First-principles data

With PBEsol+SOC, we obtain for orthorhombic AgCuCoSn (Pmmm) (under +4.5% shear between [010] and [100]) a calculated band gap of 0.0 eV.
With HSE06, we obtain for triclinic AgGaCl₃Br (P1) an average volume per atom of 34 Å³ per atom.
Calculations on trigonal MnCo₃Al₂ (P-3m1) with r2SCAN (remark: metallic, and in good metals electrons carry most of the heat) yield a B/G ratio of 1.62, a longitudinal sound velocity vL of 7.06 km/s, a transverse speed of sound of 4.11 km/s, a mean sound speed of 4.56 km/s, a θD of 602 K and a minimum lattice thermal conductivity of 1.7 W/m·K.
Calculations on orthorhombic Au₈In₂Al₃ (Cmmm) with r2SCAN yield a ρ × λ (worst axis) of 15.3 ×10⁻¹⁶ Ω m².
Calculations on orthorhombic In₅Te₃ (Cmcm) with r2SCAN+rVV10 yield a mass per unit volume of 6.71 g cm⁻³, an energy above the lowest-energy combination of other phases of 114 meV/atom, an E_coh per atom of 2.81 eV atom⁻¹ and an electronic density of states at the Fermi level N(EF) of 0.32 per eV per atom.
Calculations on trigonal ZnIn₃S₄ (P3m1) with r2SCAN+rVV10 yield a total magnetic moment per atom of 0.0 Bohr magnetons per atom.
Calculations on cubic Cs₄RbCd₃F₁₂ (Im-3m) with r2SCAN yield a nearest-neighbour Cd–F distance of 2.06 Å, a nearest-neighbour Rb–F distance of 2.54 Å and a nearest-neighbour Cs–F distance of 3.26 Å.
Calculations on orthorhombic TeSeBr (Cmcm) with r2SCAN+rVV10 yield an unscreened free-carrier plasma energy ħω_p of 4.10 eV, a lowest of the three principal unscreened plasma energies of 0.61 eV, a lowest plasmon frequency of 4.04 eV, an interband threshold energy Eib of 1.41 eV, a width of the transparency window above the plasmon of 2.17 eV and a solar absorptance of an opaque sample of 47 %.
Calculations on a random alloy of La0.375Y0.625VO3 (P21/c) with r2SCAN+U yield an average volume per atom of 12 Å³ per atom.
Calculations on SrCaMgSi2O7 (P21) with r2SCAN yield a Fröhlich coupling constant α for electrons of 2.94, a binding energy of the electron polaron of 164 meV, a polaron mass for electrons of 0.88 m_e, a hole–LO-phonon Fröhlich coupling αh of 10.7 and a mean energy of the longitudinal polar phonons of 54 meV.
Calculations on trigonal IrPt₅Zn₃Al₃ (P3m1) with MS2 yield a heat of formation of -0.7 eV atom⁻¹.
With r2SCAN+rVV10 with HSE06 band edges, we obtain for a Te self-interstitial in trigonal ordered Hg₀.₅Cd₀.₅Te (P3m1) (Δμ at the growth limit of lowest defect ΔHf) an E_form at the VBM (q = +2) of 1.15 eV, an E_form at the VBM (q = +1) of 1.21 eV and an E_form at the VBM (q = 0) of 1.54 eV.
With HSE06, we obtain for tetragonal Hf₄Cr (I4/m) a bulk modulus B of 112 GPa.
Calculations on tetragonal Sc₃NiZn₂ (P4/mmm) with r2SCAN yield an a-axis resistivity at 300 K of 24 μΩ-cm and a resistivity parallel to c at 300 K of 33 μΩ-cm.
With HSE06, we obtain for the (100) surface of In2GaAl2As5 (C2) (13.9 Å film) a calculated direct band gap of 1.669 eV.
Experimentally, FeGe (B20, P213) has a saturation moment per atom of 0.5 μB (bulk, field-saturated helimagnet). Calculations on B35 FeGe with HSE06 yield a total magnetic moment per atom of 1.2 Bohr magnetons per atom.
With r2SCAN+U, we obtain for tetragonal LiMgCoF₆ (P4₂nm) a ΔE_hull of 5 meV/atom and a mass per unit volume of 3.56 g cm⁻³.
With r2SCAN, we obtain for orthorhombic MgFe₂B₄ (Immm) (remark: metallic, and in good metals electrons carry most of the heat) a B/G ratio of 1.15, a longitudinal sound velocity vL of 9.22 km/s, a transverse speed of sound of 5.85 km/s, a mean sound speed of 6.43 km/s, a θD of 939 K and a minimum lattice thermal conductivity of 2.8 W/m·K.
Calculations on monoclinic C₄H₁₄Cl₂N₂O (C2/c) with r2SCAN+rVV10 yield a mean atoms-in-molecules (AIM) basin volume for C of 7.9 Å^3, a mean atoms-in-molecules (AIM) basin volume for H of 4.4 Å^3, a mean atoms-in-molecules (AIM) basin volume for O of 20.1 Å^3, a mean atoms-in-molecules (AIM) basin volume for N of 9.8 Å^3 and a mean atoms-in-molecules (AIM) basin volume for Cl of 32.8 Å^3.
With r2SCAN+U, we obtain for monoclinic VPO₄ (Cc) a principal EFG component Vzz at the V site of -5.96 ×10²¹ V/m², an asymmetry parameter η of the V EFG tensor of 0.97, a modulus of the vanadium nuclear quadrupole coupling e²Qq/h of 7.50 MHz, a highest NQR transition frequency for V of 1.44 MHz, a principal EFG component Vzz at the P site of 2.03 ×10²¹ V/m² and an asymmetry parameter η of the P EFG tensor of 0.34.
With rVV10, we obtain for trigonal ordered Hf₀.₅Zr₀.₅SeTe (P3m1) an electronic density of states near the Fermi level (within about 0.2 eV) of 0.201 states/eV per atom, a Hill shear modulus of 19.23 GPa, a VRH-averaged elastic modulus E of 47.87 GPa, an elastic tensor component C11 of 83.00 GPa, an elastic tensor component C12 of 18.98 GPa and an elastic tensor component C13 of 13.42 GPa.
With r2SCAN, we obtain for monoclinic Ba₃Zn₂Ga₃ (C2/m) a reflectance at 450 nm of 39 %, a reflectance at 550 nm of 51 %, a reflectance at 633 nm of 59 % and a reflectance at 650 nm of 60 %.
Calculations on tetragonal SrPdGe₃ (I4mm) with r2SCAN yield a PDOS(EF) of strontium 4d orbitals per eV per atom of Sr of 0.20, a PDOS(EF) of palladium 4d orbitals per eV per atom of Pd of 0.22, a PDOS(EF) of germanium 4s orbitals per eV per atom of Ge of 0.052 and a PDOS(EF) of germanium 4p orbitals per eV per atom of Ge of 0.35.
Calculations on hexagonal BaPt₄Al₆ (P-6m2) with r2SCAN yield an elastic constant C11 of 206 GPa, an elastic constant C12 of 92.8 GPa, an elastic constant C13 of 101 GPa, an elastic constant C33 of 204 GPa and an elastic constant C44 of 61.0 GPa.
Experimentally, Ca3Fe2Si3O12 (Ia-3d) has a C44 of 85 GPa (andradite, garnet, single crystal, 298 K, 96 mol% andradite). Calculations on cubic Ca₃Fe₂Si₃O₁₂ (Ia-3d) with PBE0 yield an elastic tensor component C33 of 282 GPa, an elastic tensor component C44 of 82.5 GPa and an elastic tensor component C66 of 82.5 GPa.
With HISS, we obtain for the (11-20) surface of RbK5P2 (P3m1) (14.1 Å film) a calculated direct band gap of 0.525 eV.
Calculations on La6As3P2S (C2/m) with r2SCAN+rVV10 yield a real part of the dielectric constant at a wavelength of 633 nm of 8.6 and an imaginary part of the dielectric constant at a wavelength of 633 nm of 7.4.
Calculations on the B-F pair (B_Ge–Fᵢ) in diamond-cubic Ge (Fd-3m) with r2SCAN yield a pair binding energy for (B_Ge-Fᵢ)× formed from B_Ge′ + Fᵢ• (positive if bound) of 0.76 eV and a pair binding energy for (B_Ge-Fᵢ)′′ formed from B_Ge′ + Fᵢ′ (positive if bound) of -0.26 eV.
With r2SCAN+rVV10, we obtain for 1L-WSe₂ supported on CoSi₂(111) an unrelaxed work of separation W_sep of 0.378 J/m2, an equilibrium interlayer distance deq of 3.20 Å, a WF of the contact of 5.28 eV and a vacuum level (VL) shift due to the added sheet of -0.322 eV.
With PBEsol, we obtain for tetragonal Mn₃PtN (P-4m2) a polycrystalline shear wave velocity of 3.080 km/s and a θD^el of 454.3 K.
With r2SCAN, we obtain for monoclinic Sc₂RhGe₃ (Cm) an unscreened free-carrier plasma energy ħω_p of 3.28 eV, a lowest of the three principal unscreened plasma energies of 2.84 eV, a lowest plasmon frequency of 17.07 eV, a solar absorptance of an opaque sample of 41 %, a visible light transmittance of a 10 nm film of 20 % and a hyperbolic bandwidth of 0.00 eV.
With r2SCAN+rVV10, we obtain for amorphous aluminum scandium oxide (Al₀.₅₈Sc₀.₄₂O₁.₅) (remark: a learned potential made the glass) a mass density ρm of 3.456 g cm⁻³, a Young's modulus E of 145.149 GPa, an average cation coordination number of 5.188, a mean bond distance of 1.961 Å and a formation energy per atom of -3.464 eV atom⁻¹.